DFT results

Crystal & Space group & System & Method & Remark & Result \\
\hline
K2SrP4O12 & I-4 & vacant potassium site & HSE06 & further charges may be stable & acceptor ionization energy (-/0) 0.81 eV; (-/0) charge transition level below the CBM 6.84 eV \\
GaVO4 & Cmcm & interstitial hydrogen atom & r2SCAN with HSE06 band edges & - & (0/+) charge transition level above the VBM 3.30 eV; donor ionization energy (0/+) 1.46 eV \\
SrBe2N2 & I4/mcm & native nitrogen interstitial & HSE06 & - & (0/+) charge transition level above the VBM 0.68 eV; donor ionization energy (0/+) 2.39 eV; acceptor ionization energy (-/0) 1.46 eV; (-/0) charge transition level below the CBM 1.61 eV \\
Zr3GeO8 & I-42m & Zr vacancy, site 4d at 0 0.5 0.25 & HSE06 & - & (3+/4+) charge transition level above the VBM 0.26 eV; (3+/4+) charge transition level below the CBM 5.46 eV; (2+/3+) charge transition level above the VBM 0.96 eV; (2+/3+) charge transition level below the CBM 4.76 eV; (+/2+) charge transition level above the VBM 1.00 eV; (+/2+) charge transition level below the CBM 4.73 eV \\
α-Al2O3 & - & fluorine dopant on an oxygen site next to a vacant aluminum site & HSE06 & - & acceptor ionization energy (-/0) 1.55 eV; (-/0) charge transition level below the CBM 6.55 eV; (2-/-) charge transition level above the VBM 1.76 eV; (2-/-) charge transition level below the CBM 6.34 eV \\
Gd2S3-type Y2O3 & Pnma & fluorine dopant on an oxygen site, site 4c at 0.03 0.25 0.39 & HSE06 & - & (0/+) charge transition level above the VBM 4.26 eV; donor ionization energy (0/+) 0.02 eV \\
AgAlSiSe4 & I-4 & nitrogen dopant on a selenium site & DD-RSH-CAM & further charges may be stable & acceptor ionization energy (-/0) 0.58 eV; (-/0) charge transition level below the CBM 2.87 eV \\
anorthite (CaAl2Si2O8) & P-1 & aluminum-on-silicon antisite defect, site 2i at 0.4 0.76 0.45 & HSE06 & - & acceptor ionization energy (-/0) 1.15 eV; (-/0) charge transition level below the CBM 5.57 eV \\